Within r²SCAN, Ca$_{8}$In$_{3}$(010) in P$\bar{1}$ (outermost layer half a layer of Ca$_{2}$In, subsurface Ca) is found to have a work function of 3.02 eV.
Within r2SCAN+U, Sr10Co2Fe3Mo5O30 in P-1 is found to have a field gradient Vzz (Co) of 10.2 ×10²¹ V/m², a field gradient's asymmetry (Co) of 0.22, a quadrupole coupling size (Co) of 104 MHz and a highest NQR line (Co) of 22.1 MHz.
Within r2SCAN+rVV10, Ba$_{2}$ZnBi$_{2}$(110) deposited on SrMg$_{2}$As$_{2}$(10$\bar{1}$1) is found to have a work of separation of 0.56 J/m², a shortest distance across of 2.82 Å and an interface dipole of -0.43 eV.
BaMnRuO$_{6}$ in P312 was studied in r2SCAN+U, where its energy above hull equals 14 meV/atom and its density equals 5.03 g/cm³.
Zn$_{2}$GeO$_{4}$ in R$\bar{3}$ was studied in r2SCAN+SOC, where its valence spin splitting equals 0.00 meV, its valence spin splitting coefficient α equals 0.00 eV Å, its conduction spin splitting equals 0.00 meV and its conduction spin splitting coefficient α equals 0.00 eV Å.
Within r²SCAN, Mn$_{2}$RhGe in F$\bar{4}$3m is found to have a nearest neighbours (Mn–Ge) of 2.63 Å, a nearest neighbours (Mn–Mn) of 2.63 Å and a nearest neighbours (Mn–Rh) of 2.63 Å.
Within r2SCAN+rVV10, SrH$_{2}$S$_{2}$ in P$\bar{3}$m1 is found to have a shear modulus (Hill average) of 8.02 GPa, a Young's modulus (Hill average) of 20.92 GPa, an elastic constant C11 of 37.46 GPa, an elastic constant C12 of 21.33 GPa and an elastic constant C13 of 9.05 GPa.
chalcopyrite LiInTe$_{2}$ was studied in r2SCAN+rVV10, where its isochoric specific heat at 298 K equals 0.248 J/(g K).
BaW$_{2}$O$_{6}$ in C2/m was studied in HSEsol, where its formation energy equals -2.44 eV per atom.
Within r²SCAN, Ta$_{2}$Fe$_{5}$SiB$_{2}$ in P4/mbm is found to have a formation energy of -0.35 eV per atom.
Sc$_{2}$Ru$_{3}$Ir in P6$_{3}$/mmc was studied in r²SCAN, where its field gradient Vzz (Sc) equals 0.09 ×10²¹ V/m², its field gradient's asymmetry (Sc) equals 0.00, its quadrupole coupling size (Sc) equals 0.494 MHz and its highest NQR line (Sc) equals 0.106 MHz.
Within r2SCAN+rVV10 shifted to the HSE06 gap, C$_{8}$H$_{18}$BrLiN$_{2}$O$_{4}$ in Fdd2 is found to have a refractive index at long wavelengths of 1.57, an electronic permittivity of 2.47, a refractive index at 589 nm of 1.59, a birefringence at long wavelengths of 0.028, a birefringence at 589 nm of 0.029 and a Abbe number of 50.